Formula, Space group, System, Functional, Remark, Surface energy [J/m^2]
Cu₄MgY₅, P4/mmm, "(101) surface, outermost layer a half layer of YMg, subsurface Y", r2SCAN, -, 1.45
Y4AlO6(AsO4), Cc, (11-1) surface, r2SCAN, -, 1.23
tetragonal CsO2, I4/mmm, "(001) surface, 10.7 Å film", rev-vdW-DF2, doubtful: it includes the strain energy of another functional's geometry, 0.19
Cu₃AsTe₄, P-43m, (111) surface, r2SCAN+rVV10, -, 0.44
NiTa₈, I4/mmm, "(110) surface, film thickness 13.5 Å", PET-OMat-S (machine-learned potential), -, 2.52
Cr₄CaC₄, I4/m, (120) surface, r2SCAN, -, 1.83
Sc₅Ge₄, Pnma, "(010) surface, outermost layer Ge, subsurface Sc", r2SCAN, -, 1.22
TaVW, Imma, (112) surface, r2SCAN, -, 3.44
Al₂Sc₆O, Fm-3m, (111) surface, r2SCAN+rVV10, -, 1.49
ZnRu₃Mn₃P₄, P-6m2, "(11-20) surface, outermost layer P, subsurface Ru", r2SCAN, -, 1.65
TiAlLiSe₄, I-4, (112) surface, r2SCAN, -, 0.46
GaCsBr₄, Pnma, "(100) surface, film thickness 18.2 Å", MS0, doubtful: it includes the strain energy of another functional's geometry, 0.08
MgTiB₂O₆, R-3, (10-14) surface, r2SCAN+U, -, 0.97
Ba5Bi2O2, Pnma, (001) surface, r2SCAN, -, 0.46
Rh3Pt7, C2/m, "(100) surface, 20.6 Å film", PET-MAD-S 1.6 (machine-learned potential), -, 2.24
Bi₂ZnTi₄, I4/mcm, (100) surface, r2SCAN, -, 1.23
Ni₂DyP₂, I4/mmm, "(100) surface, film thickness 3.8 Å", PBEsol, -, 1.66
Ga₅Pd₂Sc₅, Immm, (011) surface, PBEsol, -, 1.39
Ga₂MgSiAs₄, I-42m, (102) surface, r2SCAN, -, 0.71
ZnCo₈V₁₂Si₃, R-3m, (01-12) surface, r2SCAN, -, 2.56
BeCrV₅Nb₂B₄, P4/mcc, "(100) surface, without spin polarization", r2SCAN, -, 3.50
Hf2ZrCo9, R-3m, (11-23) surface, r2SCAN, -, 2.48
Mo2Si, I4/mcm, (211) surface, r2SCAN, -, 2.45
BeK₂F₄, Pnma, "(010) surface, outermost layer F, subsurface K₂BeF₂", r2SCAN, -, 0.37
W₃Ti, R-3m, "(0001) surface, film thickness 4.6 Å", WC, doubtful: it includes the strain energy of another functional's geometry, 3.74
OsLa₆NaI₁₂, R-3, "(10-11) surface, outermost layer a half layer of Na, subsurface I", r2SCAN+rVV10, -, 0.23
TiSe₂, Fd-3m, "(001) surface, film thickness 10.0 Å", PBEsol, -, 0.46
CrRb₂F₅, Pnma, "(100) surface, outermost layer Rb (out of RbCr), subsurface 2 F, F, Cr (out of RbCr), Rb₂F₄ and RbCr", r2SCAN+U, -, 0.33
AlGd₃O, P4/mbm, (001) surface, r2SCAN, -, 0.99
Sc₅Ge₃N, P6₃/mcm, (0001) surface, r2SCAN, -, 1.46
NiTiSb, P6₃mc, "(0001) surface, without spin polarization", r2SCAN+rVV10, -, 1.46
ZrCu₂Tl₂Te₄, C2/m, (001) surface, r2SCAN+rVV10, -, 0.27